Simulation summary

At the r²SCAN + SOC level, holes in TiAsTe [Immm] (remark: The undoped crystal's own electrons and holes change the coefficient by 10 μV/K or more up to 10²¹ per cm³ at 300 K, up to 10²¹ at 600 K and up to 10²¹ at 900 K, and the second set's often at heavier doping and lower temperature too. Those values, of which some even have their sign reversed, hang on the overlap, and on giving electrons and holes the same relaxation time. r2SCAN can close a real gap. HSE06 gives these bands no gap) shows a 900 K Seebeck coefficient when doped to 1e+18 carriers per cubic centimeter of -22 uV/K, a 900 K Seebeck coefficient when doped to 1e+19 carriers per cubic centimeter of -21 uV/K, a 900 K Seebeck coefficient when doped to 1e+20 carriers per cubic centimeter of -14 uV/K and a 900 K Seebeck coefficient when doped to 1e+21 carriers per cubic centimeter of 36 uV/K. According to Boltzmann equation in the hybrid HSE06, monoclinic Y2GeO5 [C2/c] has an off-diagonal share of the lattice thermal conductivity at 300 K in an HSE06 BTE calculation of 17.32 %, a κ_L,max/κ_L,min at 300 K (HSE06, BTE) of 1.28, a HSE06 lattice thermal conductivity along the least conductive direction at 300 K of 2.70 W m-1 K-1, a mean relative phonon linewidth at 300 K (BTE, HSE06) of 2.23 % and an orientationally averaged κ_ph at T = 300 K from the BTE with HSE06 force constants of 3.15 W m-1 K-1. According to r²SCAN+rVV10, monoclinic Sc4Te4Se [C2/m] has a Sc 3d PDOS per atom integrated over occupied states of 1.9, a barycentre of the filled part of the Sc 3d band referenced to the Fermi energy of -3.06 eV, a Te 5s PDOS per atom integrated over occupied states of 1.8, a barycentre of the filled part of the Te 5s band referenced to the Fermi energy of -11.97 eV, a Te 5p PDOS per atom integrated over occupied states of 4.6 and a barycentre of the filled part of the Te 5p band referenced to the Fermi energy of -3.53 eV. According to r²SCAN, BaGe6 on β-Ga2O3 (001) has an interface energy E_int of -0.57 J m-2. At the r²SCAN + SOC level, orthorhombic CaTiS3 [Pnma] (remark: The undoped crystal's own electrons and holes change the coefficient by 10 μV/K or more up to 10¹⁸ per cm³ at 600 K and up to 10¹⁹ at 900 K, and the second set's often at heavier doping and lower temperature too. Those values, of which some even have their sign reversed, hang on the gap, and on giving electrons and holes the same relaxation time. r2SCAN usually makes a gap too narrow. HSE06 gives these bands a gap of 1.00 eV) shows an intrinsic Seebeck coefficient at 300 K of 18 uV/K, an intrinsic Seebeck coefficient at 600 K of -52 uV/K and an intrinsic Seebeck coefficient at 900 K of -76 uV/K. At the r²SCAN+U level, Mg3FeCr8O16 [P1] shows a computed E_gap of 2.47 eV. According to r²SCAN, monoclinic Mg2Ni2Ga3 [C2/m] has an imaginary dielectric function ε_2 (interband only) at 0.5 eV of 55, an imaginary dielectric function ε_2 (interband only) at 0.75 eV of 32, an imaginary dielectric function ε_2 (interband only) at 1 eV of 24, an imaginary dielectric function ε_2 (interband only) at 1.25 eV of 22, an imaginary dielectric function ε_2 (interband only) at 1.5 eV of 23 and an imaginary dielectric function ε_2 (interband only) at 2 eV of 21. At the HSE06+D3 level, monoclinic ordered YInSe0.5S2.5 [Cm] shows a computed direct band gap of 1.573 eV. According to PET-OMat-S (machine-learned potential), InGa3P4 [P3m1] has an average volume per atom of 22.2 Å³/atom. According to r²SCAN, monoclinic Ta4Ru5Rh [C2/m] has a bulk modulus of 276 GPa. According to r²SCAN+rVV10, monoclinic Ra2P2S6 [P21/c] has a hull distance of 0.0 meV per atom, a cohesive energy (E_coh) of 4.26 eV/atom, a ρ of 4.46 g/cm³ and a ΔE_f with SOC of -1.370 eV/atom. According to r²SCAN+rVV10, CsKSn2O3 [R-3m] has an electron effective mass in the ab plane of 0.38 mₑ and an electron m* (∥ c) of 0.61 mₑ. According to r²SCAN, Li2CeN2 [P-3m1] (at 300 K) has a lattice thermal conductivity along the a axis within a single 100 nm grain of 6.1 W m-1 K-1, a lattice contribution to the thermal conductivity along b within one grain of size 100 nm of 6.1 W m-1 K-1 and a c-axis lattice thermal conductivity of a single 100 nm grain of 3.5 W m-1 K-1. According to r²SCAN, La2Rh3IrP4 [P-4m2] has an Ir 5d PDOS per atom integrated over occupied states of 8.0, a barycentre of the filled part of the Ir 5d band referenced to the Fermi energy of -3.47 eV, a P 3p PDOS per atom integrated over occupied states of 3.5 and a barycentre of the filled part of the P 3p band referenced to the Fermi energy of -4.64 eV. At the r²SCAN level, orthorhombic La3Y3Au4 [Amm2] shows a La 5d partial density of states at the Fermi level per eV per La atom of 1.18, a La 4f partial density of states at the Fermi level per eV per La atom of 0.13, an Y 4d partial density of states at the Fermi level per eV per Y atom of 1.09 and an Au 5d partial density of states at the Fermi level per eV per Au atom of 0.060. At the DD-r²SCANH level, Be3Al9C3N7 [R3m] shows a DD-r²SCANH direct–fundamental gap difference E_g,dir − E_g of 0.85 eV.